formula & space group & case & functional & calculated energy gap [eV] \\
\hline
Ca$_2$SnTe$_5$ & Cm & constrained to the Ba$_2$SnTe$_5$ lattice & GGA-PBEsol & 0.00 \\